Within DFT (r2SCAN), hexagonal ordered Hf0.5Zr0.5N [P63/mmc] is found to have a unit cell volume (8 atoms) of 95.04 Å³.

orthorhombic LaNb2N4 [Cmcm] was studied in DFT (r2SCAN), where its unit cell volume (Z = 4) equals 349.7 Å³.

Within DFT (PBEsol), Y3PdPtCd4 [Cm] is found to have a unit cell volume of 399.2 Å³ and a number of atoms in the cell of 18.

Within DFT (r2SCAN), cubic Li12SiCl16 [I-43m] is found to have a unit cell volume of 1092 Å³, a number of formula units Z of 2 and a volume per atom of 18.82 Å³.

Within PET-MAD-S 1.6+D3(BJ) (machine-learned potential), tetragonal ScYAlN3 [I4mm] is found to have a unit cell volume of 140.1 Å³ and a number of atoms in the cell of 12.

ZrNb2Tc [Immm] was studied in DFT (r2SCAN), where its unit cell volume equals 143.3 Å³ and its number of atoms in the cell equals 8.

Within DFT (r2SCAN), In3AlPAs3 [Pmm2] is found to have a unit cell volume of 210.0 Å³ and a number of atoms in the cell of 8.

rhombohedral MoNiGe4 [R-3m] was studied in DFT (r2SCAN), where its unit cell volume (hexagonal axes, Z = 3) equals 295.0 Å³.

SrCu2S2 [I4/mmm] was studied in DFT (r2SCAN), where its unit cell volume (10 atoms) equals 178.3 Å³.

orthorhombic WTe3 [Cmcm] was studied in r²SCAN+rVV10, where its unit cell volume (Z = 4) equals 411.8 Å³.

Within BEEF-vdW, tetragonal Au4Sn [I4/m] is found to have a unit cell volume of 198.7 Å³ and a number of atoms in the cell of 10.

tetragonal Sr2Sc [I4/mmm] was studied in MACE-MPA-0 (machine-learned potential), where its unit cell volume equals 249.0 Å³ and its number of formula units Z equals 2.

Within rVV10, orthorhombic NbMo [Cmmm] is found to have a unit cell volume (Z = 2) of 69.30 Å³.

rhombohedral InGa2Al3As6 [R3] was studied in DFT (PBEsol), where its unit cell volume (hexagonal axes) equals 850.3 Å³ and its number of formula units Z equals 3.

Within DFT (PBE), tetragonal Li3AuBr4 [I4/mmm] is found to have a unit cell volume of 362.4 Å³ and a number of formula units Z of 2.

cubic Ga3BAs4 [P-43m] was studied in DFT (PBEsol), where its unit cell volume equals 161.2 Å³, its number of formula units Z equals 1 and its volume per atom equals 20.15 Å³.